1. Ni₃V₂Se₈ (space group Pbam): r²SCAN energy above hull 0.0 meV/atom, cohesive energy 3.95 eV/atom, density 5.78 g/cm³
2. PdF4 (space group Cmce), sheet, 1 layer: r2SCAN+D3(BJ)-ATM cleavage energy 0.25 J/m2